Computed values

Crystal; Symmetry; Method; Remark; Result
Fe2P-type dinickel phosphide; -; r2SCAN; -; "cell volume 98.01 Å³; number of formula units Z 3"
HgBe2SSe2; Cmc2_1, #36; WC; -; cell volume (Z = 4) 459.7 Å³
GaIn2P2As; Cm, #8; r2SCAN; -; "cell volume 295.7 Å³; number of atoms in the cell 12"
RuVSi; F-43m, #216; MACE-MPA-0 (machine-learned potential); -; "cell volume 191.0 Å³; number of atoms in the cell 12; volume per atom 15.91 Å³"
orthorhombic strontium hydride; -; r2SCAN; -; "cell volume 178.2 Å³; number of formula units Z 4"
GaAl3P4; Amm2, #38; r²SCAN+D3(BJ); -; "cell volume 339.3 Å³; number of atoms in the cell 16; volume per atom 21.21 Å³"
TlAsO2; Ama2, #40; r2SCAN; -; cell volume (16 atoms) 338.6 Å³
α-MnMoO4; C2/m; PBE+D3; D3 may have made this false; "cell volume 672.0 Å³; number of formula units Z 8"
AlCd8; I4/mmm, #139; HSE06; -; cell volume (18 atoms) 392.1 Å³
TiZrSn2O6; P4mm, #99; SCAN; -; cell volume (10 atoms) 135.4 Å³
ZnCdSSe; P3m1, #156; r2SCAN; -; "cell volume 95.41 Å³; number of formula units Z 1; volume per atom 23.85 Å³"
MoSSe; P6_3mc, #186; PBE+D3(BJ); -; cell volume (Z = 2) 110.3 Å³
Nb2TaSi2; P4/mbm, #127; MS1; -; "cell volume 156.6 Å³; number of formula units Z 2; volume per atom 15.66 Å³"
langbeinite-type Rb2Mn2S3O12; -; r²SCAN+U; -; "cell volume 1071 Å³; number of formula units Z 4"
Ti2Ga2Al; Cmc21; r2SCAN; -; "cell volume 316.2 Å³; number of formula units Z 4"
RuBe4Ge; F-43m, #216; r2SCAN; -; cell volume (24 atoms) 228.6 Å³
GaCdI3; R-3, #148; r²SCAN+rVV10; -; "cell volume (hexagonal axes) 1096 Å³; number of formula units Z 6; volume per atom 36.52 Å³"
ScLi2RbP2; P-3m1, #164; SG4; -; "cell volume 121.4 Å³; number of atoms in the cell 6; volume per atom 20.23 Å³"
SnAu2Cu2Sc; Imm2, #44; r²SCAN+SOC; -; "cell volume 204.7 Å³; number of atoms in the cell 12; volume per atom 17.06 Å³"
Au2As; Fd-3m; PBEsol; -; "cell volume 451.9 Å³; number of formula units Z 8; volume per atom 18.83 Å³"
Ga3In3P3Sb2As; Cm, #8; PET-OMAD-S (machine-learned potential); -; "cell volume 618.9 Å³; number of atoms in the cell 24"
ZnCuLa4; P4/mmm, #123; r2SCAN; -; cell volume (Z = 1) 177.5 Å³
Ca2NaRbCl6; R3, #146; r²SCAN+rVV10; -; "cell volume (hexagonal axes) 846.6 Å³; number of atoms in the cell 30; volume per atom 28.22 Å³"
half-Heusler BiNiSc; F-43m, #216; PBE; -; "cell volume 245.6 Å³; number of formula units Z 4; volume per atom 20.47 Å³"